DFT results

2H-AlN (-2.25% biaxial strain in the (11-20) plane) was studied in r²SCAN, where its out-of-plane strain normal to (11-20) equals 1.547 %.